formula, symmetry, system, method, result
Cr2 Te6 Ti1(20-1), "C2/m, No. 12", "terminated by 2 Te, with Te beneath", r²SCAN+rVV10, Δz of surface Te (positive away from the slab center) 0.04 Å
C8H12CuN18O6, P-1, -, r²SCAN+rVV10, spontaneous magnetization 0.027 T